First-principles data

[HSE06@PBE] alpha-AlF3 [R-3c], Ga substituting for Al, 1 in 8: calculated widest gap near the Fermi level = 9.640 eV, calculated gap between filled and empty levels = 9.640 eV [lab value: undoped AlF3 (R-3c): band gap = 11.0 eV (approximate value)]
[r2SCAN] Si2GeSn [P-4m2], Al substituting for Si, 1 in 16: calculated widest gap near the Fermi level = 0.233 eV, calculated gap between filled and empty levels = 0.000 eV
[HSE06@PBE] ordered ZnSe0.5S0.5 [P-4m2, #115], neutral S-on-Se antisite defect, 32 atoms per supercell: calculated widest gap near the Fermi level = 2.693 eV, calculated gap between filled and empty levels = 2.693 eV
[PBEsol] cesium lead tribromide [I4/mcm, #140], neutral Pb vacancy, 30 atoms per supercell: calculated widest gap near the Fermi level = 2.182 eV, calculated gap between filled and empty levels = 0.000 eV
[PBEsol] tantalum(V) oxide [Cmmm, #65], Cl replacing O (site 1 of 3), 5% Cl doping: calculated widest gap near the Fermi level = 2.322 eV, calculated gap between filled and empty levels = 0.000 eV [lab value: undoped Ta2O5 (phase not stated): band gap = 4.0 eV (approximate)]
[revPBE] potassium chloride, Se replacing Cl, sublattice concentration 1/16: calculated widest gap near the Fermi level = 3.914 eV, calculated gap between filled and empty levels = 0.000 eV [lab value: undoped KCl (Fm-3m): band gap = 8.69 eV (ambient conditions)]
[LDA] ordered Mg0.5Cd0.5S [R-3m, #166], In replacing Cd, sublattice concentration 1/7: calculated widest gap near the Fermi level = 0.912 eV, calculated gap between filled and empty levels = 0.000 eV
[PBEsol] In2AlN3 [P3m1, #156], neutral N vacancy (site 6 of 6), 36 atoms per supercell: calculated widest gap near the Fermi level = 0.461 eV, calculated gap between filled and empty levels = 0.000 eV
[PBEsol] Cs2AgYCl6 [Fm-3m]: calculated widest gap near the Fermi level = 3.687 eV, calculated gap between filled and empty levels = 3.687 eV
[B3LYP] ZnCo2S4 [I41/amd, #141]: calculated widest gap near the Fermi level = 2.127 eV, calculated gap between filled and empty levels = 2.127 eV
[HSE06] ordered Ge0.5Si2.5N4 [I-4, #82], neutral Ge-on-Si antisite defect (site 2 of 2), 28 atoms per supercell: calculated widest gap near the Fermi level = 5.043 eV, calculated gap between filled and empty levels = 5.043 eV
[r2SCAN] ordered Ga0.5Al0.5N [P3m1, #156], C replacing N (site 5 of 8), 12.5% C doping: calculated widest gap near the Fermi level = 0.983 eV, calculated gap between filled and empty levels = 0.000 eV